First-principles data

Within r²SCAN with HSE06 band edges, Co on Hf's site in Hf3N4 [C2/m] (site 4i at 0.23 0 0.73) (remark: further charges may be stable) is found to have a (3+/0) defect level above the top of the valence band of 0.56 eV, a (3+/0) defect level below the bottom of the conduction band of 1.32 eV, a (0/−) defect level above the top of the valence band of 0.86 eV, a (0/−) defect level below the bottom of the conduction band of 1.02 eV, a (−/2−) defect level above the top of the valence band of 1.52 eV and a (−/2−) defect level below the bottom of the conduction band of 0.36 eV.

Within HSE06 hybrid DFT, Ga on the Si site complexed with Sn on the Si site in quartz (silica) [#154] (remark: some electrons of Ga_Si–Sn_Si(-2) may be the host's own) is found to have a (−/2−) defect level above the top of the valence band of 7.20 eV and a (−/2−) defect level below the bottom of the conduction band of 0.58 eV.

Within HSE06 hybrid DFT, a F interstitial in F2OTe [#4] is found to have a (+/−) defect level above the top of the valence band of 2.26 eV and a (+/−) defect level below the bottom of the conduction band of 3.44 eV.

A Pr vacancy in LiO2Pr [#14] was studied in r²SCAN with HSE06 band edges (remark: further charges may be stable; 4f levels left out), where its (2−/3−) defect level above the top of the valence band equals 1.50 eV and its (2−/3−) defect level below the bottom of the conduction band equals 3.46 eV.

Br on the Se site in SSc2Se2 [#12] was studied in HSE06 hybrid DFT, where its (+/0) defect level above the top of the valence band equals 1.52 eV and its (+/0) defect level below the bottom of the conduction band equals 0.01 eV.

Within HSE06 hybrid DFT, Zr on the Nd site in KNdS2 [#166] (remark: further charges may be stable; 4f levels left out) is found to have a (+/0) defect level above the top of the valence band of 2.81 eV and a (+/0) defect level below the bottom of the conduction band of 0.31 eV.

Within r²SCAN+rVV10 with HSE06 band edges, Cl on the S site in BS2 (boron disulfide) [#14] (4e site (0.24, 0.03, 0.27)) is found to have a (+/0) defect level above the top of the valence band of 0.88 eV, a (+/0) defect level below the bottom of the conduction band of 2.38 eV, a (0/−) defect level above the top of the valence band of 1.66 eV and a (0/−) defect level below the bottom of the conduction band of 1.61 eV.

Within r2SCAN meta-GGA, As on the Ge site complexed with Ga on the Ge site in rutile germanium dioxide (remark: at or just beyond a band edge in HSE06) is found to have a (0/2−) defect level above the top of the valence band of 3.07 eV.

A vanadium vacancy in Ca2ClO4V [#57] was studied in r²SCAN with HSE06 band edges (remark: further charges may be stable), where its (2+/+) defect level above the top of the valence band equals 1.40 eV, its (2+/+) defect level below the bottom of the conduction band equals 3.53 eV, its (+/0) defect level above the top of the valence band equals 2.03 eV, its (+/0) defect level below the bottom of the conduction band equals 2.90 eV, its (0/−) defect level above the top of the valence band equals 2.91 eV and its (0/−) defect level below the bottom of the conduction band equals 2.02 eV.

A S-on-Si antisite defect in monoclinic Cu2S3Si was studied in HSE06 hybrid DFT (remark: further charges may be stable), where its (0/−) defect level above the top of the valence band equals 0.66 eV, its (0/−) defect level below the bottom of the conduction band equals 1.80 eV, its (−/2−) defect level above the top of the valence band equals 1.26 eV and its (−/2−) defect level below the bottom of the conduction band equals 1.19 eV.

An Y-on-Hf antisite defect in Hf3O12Y4 [#2] (Wyck. 2i, x/a = 0.11, y/b = 0.14, z/c = 0.91) was studied in r²SCAN with HSE06 band edges, where its (0/−) defect level above the top of the valence band equals 1.14 eV and its (0/−) defect level below the bottom of the conduction band equals 4.98 eV.

H at an interstitial site in Cu2HgSeSiTe3 [#8] was studied in HSE06 hybrid DFT, where its (+/−) defect level above the top of the valence band equals 0.46 eV and its (+/−) defect level below the bottom of the conduction band equals 0.25 eV.

Within r²SCAN with HSE06 band edges, Ca vacancy in Ca2ZrO4 [Pbam] (remark: further charges may be stable) is found to have a (−/2−) defect level above the top of the valence band of 1.20 eV and a (−/2−) defect level below the bottom of the conduction band of 4.27 eV.

As vacancy in Mg2Si2As3P [C2] (site 2a at 0 0.7 0) was studied in HSE06 hybrid DFT, where its (0/−) defect level above the top of the valence band equals 0.95 eV and its (0/−) defect level below the bottom of the conduction band equals 0.88 eV.

An O vacancy in La3NbO7 [#63] (site multiplicity 16, Wyckoff letter h, frac. coords 0.12 0.31 0.53) was studied in r²SCAN with HSE06 band edges (remark: further charges may be stable; The perfect crystal gains by a distortion that a defect or a carrier set off in another calculation, so it is probably unstable at 0 K, and these numbers are for the undistorted form), where its (2+/+) defect level above the top of the valence band equals 3.63 eV and its (2+/+) defect level below the bottom of the conduction band equals 0.71 eV.

Within r²SCAN with HSE06 band edges, S on the O site in Th2O(PO4)2 (dithorium oxide phosphate) [#64] (site (0, 0.05, 0.62), multiplicity 8, Wyckoff letter f) (remark: further charges may be stable) is found to have a (3+/2+) defect level above the top of the valence band of 0.68 eV, a (3+/2+) defect level below the bottom of the conduction band of 6.28 eV, a (2+/0) defect level above the top of the valence band of 1.95 eV, a (2+/0) defect level below the bottom of the conduction band of 5.01 eV, a (0/2−) defect level above the top of the valence band of 5.22 eV and a (0/2−) defect level below the bottom of the conduction band of 1.73 eV.

An Al-on-vanadium antisite defect in AlVO4 (aluminum vanadate) [#12] was studied in DD-RSH-CAM (remark: further charges may be stable), where its (+/−) defect level above the top of the valence band equals 2.41 eV, its (+/−) defect level below the bottom of the conduction band equals 2.66 eV, its (−/2−) defect level above the top of the valence band equals 3.51 eV and its (−/2−) defect level below the bottom of the conduction band equals 1.56 eV.

Within r2SCAN meta-GGA, La on Hf's site next to Y on Hf's site in HfO2 [Pca21] (remark: the host may rearrange around La_Hf–Y_Hf(+1)) is found to have a (+/0) defect level above the top of the valence band of -0.05 eV.

A S vacancy in Ag2S4SiZn [#7] (site 2a: 0.82 0.34 0.72) was studied in DD-RSH-CAM (remark: further charges may be stable), where its (2+/0) defect level above the top of the valence band equals 1.25 eV and its (2+/0) defect level below the bottom of the conduction band equals 2.29 eV.

Within r²SCAN with HSE06 band edges, F on the Te site in Cu2S3SiTeZn [#8] (remark: further charges may be stable) is found to have a (+/−) defect level above the top of the valence band of 1.43 eV and a (+/−) defect level below the bottom of the conduction band of 0.41 eV.

F on S's site in Ag2CdSnSeS3 [Cm] (site 2a at 0.86 0 0.72) was studied in r²SCAN+rVV10 with HSE06 band edges, where its (+/−) defect level above the top of the valence band equals 0.92 eV and its (+/−) defect level below the bottom of the conduction band equals 0.21 eV.

Within HSE06 hybrid DFT, a Ba interstitial in tetragonal barium titanate (remark: By its imaginary polar vibration the perfect crystal would distort at 0 K, and these numbers are for the undistorted form) is found to have a (2+/+) defect level above the top of the valence band of 3.35 eV, a (2+/+) defect level below the bottom of the conduction band of 0.00 eV, a (+/0) defect level above the top of the valence band of 3.35 eV and a (+/0) defect level below the bottom of the conduction band of 0.00 eV.

Within HSE06 hybrid DFT, Al on the Hf site in amorphous O0.4545Hf0.1818Si0.1818N0.1818 (averaged over sites) (remark: this method failed its lab check in oxides; a learned potential made the glass; the carrier often lies away from the defect) is found to have a (0/−) defect level above the top of the valence band of 0.85 eV and a (0/−) defect level below the bottom of the conduction band of 3.54 eV.

A Se vacancy in B2BaSe4 [#66] (Wyck. 8k, x/a = 0.25, y/b = 0.25, z/c = 0.14) was studied in HSE06 hybrid DFT (remark: further charges may be stable), where its (2+/0) defect level above the top of the valence band equals 1.13 eV and its (2+/0) defect level below the bottom of the conduction band equals 1.41 eV.

Within r²SCAN with HSE06 band edges, an O vacancy in P2O5 (phosphorus pentoxide) [#43] (on the 16b lattice site at 0.08, 0.31, 0.02) (remark: further charges may be stable) is found to have a (2+/0) defect level above the top of the valence band of 2.28 eV and a (2+/0) defect level below the bottom of the conduction band of 5.34 eV.

Pb on the Tl site in LiMo4Nd2O16Tl [#15] was studied in r²SCAN with HSE06 band edges (remark: further charges may be stable; Its formation energy is below zero at every Fermi level, so either the crystal takes up this defect in bulk, or a competing phase that would limit it isn't listed; 4f levels left out), where its (+/0) defect level above the top of the valence band equals 2.59 eV and its (+/0) defect level below the bottom of the conduction band equals 1.22 eV.

A F vacancy in orthorhombic yttrium fluoride [#62] (Wyckoff 8d, x = 0.17, y = 0.56, z = 0.88) was studied in r²SCAN with HSE06 band edges (remark: further charges may be stable), where its (+/0) defect level above the top of the valence band equals 7.29 eV, its (+/0) defect level below the bottom of the conduction band equals 2.97 eV, its (0/−) defect level above the top of the valence band equals 8.28 eV and its (0/−) defect level below the bottom of the conduction band equals 1.97 eV.

A Mg-on-Cd antisite defect in CdHgMg2S4 [#121] was studied in HSE06 hybrid DFT, where its (2+/0) defect level above the top of the valence band equals 0.16 eV and its (2+/0) defect level below the bottom of the conduction band equals 2.42 eV.

Be on the Al site in Al2C3N6 [#167] was studied in r²SCAN with HSE06 band edges (remark: further charges may be stable), where its (0/−) defect level above the top of the valence band equals 1.43 eV and its (0/−) defect level below the bottom of the conduction band equals 2.74 eV.

Within HSE06 hybrid DFT, N on the O site in V2O5 (vanadium pentoxide) [#62] (4c site (0.07, 0.25, 0.54)) (remark: further charges may be stable) is found to have a (3+/2+) defect level above the top of the valence band of 1.81 eV, a (3+/2+) defect level below the bottom of the conduction band of 1.75 eV, a (2+/+) defect level above the top of the valence band of 2.25 eV, a (2+/+) defect level below the bottom of the conduction band of 1.31 eV, a (+/−) defect level above the top of the valence band of 2.54 eV and a (+/−) defect level below the bottom of the conduction band of 1.02 eV.

Hf on La's site in rock-salt LaP [Fm-3m] was studied in r²SCAN+rVV10 with HSE06 band edges, where its (+/0) defect level above the top of the valence band equals 0.12 eV and its (+/0) defect level below the bottom of the conduction band equals 0.00 eV.

Within HSE06 hybrid DFT, Hf on the La site in amorphous O0.6La0.2Al0.2 (averaged over sites) (remark: this method failed its lab check; a learned potential made the glass) is found to have a (+/0) defect level above the top of the valence band of 4.61 eV, a (+/0) defect level below the bottom of the conduction band of 0.66 eV, a (0/−) defect level above the top of the valence band of 4.79 eV, a (0/−) defect level below the bottom of the conduction band of 0.48 eV, a (+/−) defect level above the top of the valence band of 4.70 eV and a (+/−) defect level below the bottom of the conduction band of 0.57 eV.